Simulation summary

La2NiSnS6 (Pmc21) was studied in r2SCAN+rVV10, where its cell volume (80 atoms) equals 1701 Å³.
A-lanthanum sesquioxide was studied in PET-MAD-S 1.6 (machine-learned potential), where its unit cell volume (Z = 1) equals 81.51 Å³.
Within r²SCAN, yttrium manganate (P21/m, #11) is found to have a volume of the unit cell of 111.4 Å³ and a number of atoms in the cell of 10.
Within GGA-PBE, Li3Al2 (R-3m, #166) is found to have a volume of the conventional unit cell (hexagonal axes, Z = 3) of 241.8 Å³ and a volume per atom of 16.12 Å³.